CuAlTeSe in Cc by full matrix elements in PBEsol, on HSE06's bands → hole mobility from full matrix elements 230 cm²/(V s)
ordered W₀.₅Mo₀.₅Se₂ in P-6m2, carriers: holes by full matrix elements in PBEsol, on HSE06's bands → hole mobility from full matrix elements 380 cm²/(V s)
Th3P4-type Ti3N4 in I-43d, carriers: holes by full matrix elements in PBEsol, on HSE06's bands → hole mobility from full matrix elements 10 cm²/(V s)